Computed values

Calculations on Li2CeNiO4 [I-4m2, No. 119] with r2SCAN+U yield a net magnetic moment per formula unit of 0.00 μB.

Calculations on double perovskite Sr2LuSbO6 [P2_1/c, No. 14] with HSE06 yield a magnetic moment per formula unit of 0.00 μB.

Calculations on La2Cu2O5 [P4_2/m, No. 84] with r2SCAN+U yield a magnetic moment per formula unit of 0.00 μB.

With WC, we obtain for Ni3W [Pm-3m] (remark: another spin order may be lower) a total spin moment per formula unit of 1.59 μB.

Calculations on CuRu2(P2O7)2 [P-1, No. 2] with r²SCAN yield a net magnetic moment of 3.00 μB per formula unit.

With r2SCAN+rVV10, we obtain for Ce2H(NH2)N2 [Pm, No. 6] a magnetic moment per formula unit of 0.00 μB.

With r²SCAN, we obtain for Y3Ni2CuGa3 [P-62m, No. 189] a total spin moment per formula unit of 0.00 μB.

Calculations on Mn6Rh5Pt5Zn4 [P4/m, No. 83] with PBE yield a net magnetic moment per formula unit of 0.00 μB.

With r2SCAN+rVV10, we obtain for Ta4As2Te3 [R3m, No. 160] a net moment per formula unit of 0.00 μB.

With r2SCAN+U+rVV10, we obtain for CsFeI4 [Pnma, No. 62] a magnetic moment of 0.00 μB per formula unit.

Calculations on Mn6CN2 [P-31m, No. 162] with HSE06 (remark: other calculations of this phase find no net moment) yield a net magnetic moment of 16.12 μB/formula unit.

Calculations on ScTiCu4Ga2 [P4/mmm, No. 123] with PBEsol (remark: another spin order may be lower) yield a total magnetic moment per formula unit of 0.52 μB.